r²SCAN gives zirconium(I) chloride (space group R-3m) a magnetic moment per atom of 0.00 μB/atom.